Computed values

We ran r²SCAN on Sc5Ge3 in P63/mcm and found that its linear thermal expansion coefficient α_a at 300 K is 8.7 ×10⁻⁶ K⁻¹, its thermal expansion coefficient along the b axis at 300 K is 8.7 ×10⁻⁶ K⁻¹ and its c-axis CTE at 300 K is 14.8 ×10⁻⁶ K⁻¹.